DFT results

La3PdZn3 in Imm2 / r2SCAN / formation energy -0.47 eV atom⁻¹